Sc2IrGe [P21/m]; DFT-r2SCAN; elastic constant C44 73.7 GPa; elastic constant C55 24.5 GPa; elastic constant C66 78.5 GPa; elastic constant C15 18.4 GPa; elastic constant C25 6.2 GPa; elastic constant C35 -0.3 GPa
Ge2IrPtSr [P4/nmm]; DFT-r2SCAN; elastic constant C11 195 GPa; elastic constant C12 88.5 GPa; elastic constant C13 93.0 GPa; elastic constant C33 164 GPa; elastic constant C44 60.0 GPa; elastic constant C66 58.4 GPa
In2Pd4Y3 [C2/m]; DFT-r2SCAN; elastic constant C11 96.3 GPa; elastic constant C12 77.8 GPa; elastic constant C13 63.6 GPa; elastic constant C22 146 GPa; elastic constant C23 93.5 GPa; elastic constant C33 124 GPa
Al12Eu3Rh4 [P63/mmc]; DFT-r2SCAN; elastic constant C11 224 GPa; elastic constant C12 71.2 GPa; elastic constant C13 52.1 GPa; elastic constant C33 220 GPa; elastic constant C44 73.9 GPa
SSeSn2 [Pmc21]; r2SCAN+rVV10; elastic constant C11 80.2 GPa; elastic constant C12 32.6 GPa; elastic constant C13 14.8 GPa; elastic constant C22 35.7 GPa; elastic constant C23 18.0 GPa; elastic constant C33 55.4 GPa
CuMg2(PO4)2 [P-1]; DFT-r2SCAN; elastic constant C44 58.9 GPa; elastic constant C55 45.1 GPa; elastic constant C66 64.6 GPa; elastic constant C14 -20.2 GPa; elastic constant C15 26.3 GPa; elastic constant C16 -4.1 GPa
MgGeP2 [I-42d]; DFT-r2SCAN; elastic constant C11 112 GPa; elastic constant C12 50.8 GPa; elastic constant C13 58.4 GPa; elastic constant C33 86.3 GPa; elastic constant C44 50.6 GPa; elastic constant C66 41.2 GPa
CeLi2P2 [P-3m1]; DFT-r2SCAN; elastic constant C11 117 GPa; elastic constant C12 29.5 GPa; elastic constant C13 34.0 GPa; elastic constant C33 92.3 GPa; elastic constant C44 34.7 GPa; elastic constant C14 2.5 GPa